DFT results

1. KCN (Pmmn), +4.5% shear strain between [001] and [100]: GGA-PBEsol softest optical mode frequency at q = 0 (negative if unstable) 53.69 1/cm, average high-frequency dielectric constant 2.114, mean long-wavelength refractive index 1.454; vs experiment: unstrained KCN (Fm-3m): refractive index = 1.41 (single crystal, at 589 nm, 298 K)